DFT results

[DFT-LDA] CrCl3, sheet: ionisation energy = 6.43 eV
[r2SCAN+U] cubic perovskite RbNiF3, (210) surface, top layer half a layer of RbF, then NiF2, from the bulk band edges: surface ionisation energy = 6.70 eV
[r2SCAN meta-GGA] potassium lithium aluminum phosphide (K2LiAlP2) (space group Ibam, orthorhombic), (010) surface, top layer K, then P, from the bulk band edges (remark: The ionisation energy lies outside the usual range, so it may be wrong): surface ionisation energy = 1.79 eV
[r2SCAN+rVV10] KGe3AsP2 (space group Pnma, orthorhombic), (001) surface: surface ionisation energy = 3.24 eV
[r2SCAN meta-GGA] WO3 (space group R-3c), (11-26) surface, ending in half a plane of O over half a plane of W, half a plane of O and O, from the bulk band edges: surface ionisation energy = 8.42 eV
[HSE06 hybrid DFT] SrSn(PO4)2 (space group C2/c, monoclinic), (100) surface, top layer half a layer of Sr, then O, from the bulk band edges: surface ionisation energy = 5.76 eV
[DFT (PBEsol)] NbAsO5 (space group P4/n), (100) surface, 16.5 Å film: surface ionisation energy = 7.80 eV
[r2SCAN meta-GGA] Tl2Zr3OF12 (space group R-3m, rhombohedral), (01-12) surface, top layer 2 F, then Zr, F, TlF2 and 3 F, from the bulk band edges: surface ionisation energy = 8.24 eV
[r2SCAN meta-GGA] mullite-type Al5O6(BO3), (110) surface, top layer B, then O, from the bulk band edges: surface ionisation energy = 8.39 eV
[r2SCAN meta-GGA] lithium niobium oxide (Li7NbO6) (space group R3, rhombohedral), (11-26) surface, top layer 2 O, then Li4NbO, from the bulk band edges: surface ionisation energy = 5.38 eV
[r2SCAN meta-GGA] barium copper scandium oxide (Ba2CuScO4) (space group P4/mmm, tetragonal), (101) surface: surface ionisation energy = 3.12 eV
[HSE06 hybrid DFT] Ca3MgTe4 (space group Cmmm), (241) surface, ending in Ca2Te2 (out of Ca3MgTe4) over Ca3MgTe4, from the bulk band edges: surface ionisation energy = 4.72 eV
[HSE06 hybrid DFT] calcium niobium oxide (CaNb2O6) (space group C2/m, monoclinic), (001) surface, top layer half a layer of Ca, then O, from the bulk band edges: surface ionisation energy = 6.35 eV
[r2SCAN meta-GGA] Ag2SiS3 (space group Cmc21), (100) surface: surface ionisation energy = 6.00 eV
[HSE06 hybrid DFT] La2O2Se (space group P-3m1, trigonal), (0001) surface, top layer O, then La, from the bulk band edges: surface ionisation energy = 4.87 eV
[LAK] Ge3SeTe2 (space group P3m1), (11-20) surface, 4.1 Å film: surface ionisation energy = 4.93 eV